Simulation summary

- Hf2PtS3Se3 (Cm), sheet, 1 layer: rVV10 energy of cleavage 0.42 J/m²